BaNpTiO6 [P-31c] / r2SCAN+U / abs(CQ) for Ti: 0.187 MHz / highest zero-field quadrupole resonance frequency of the Ti nuclei: 0.040 MHz / principal EFG component Vzz at the O site: 2.03 ×10²¹ V/m² / quadrupole asymmetry parameter for oxygen: 0.95 / abs(CQ) for O: 1.26 MHz / highest zero-field quadrupole resonance frequency of the O nuclei: 0.336 MHz